Crystal & Symmetry & Functional & Magnetic moment per formula unit [μB] \\
\hline
K2(NH2)Br & Cmm2 & r²SCAN & 0.00 \\